Ta$_4$Hf$_4$Te$_3$Se (I4mm) | r2SCAN+SOC (remark: doubtful: it includes the strain energy of another functional's geometry) | energy of mixing from HfTaSe and HfTaTe in the P4/nmm structure: 1.396 meV/atom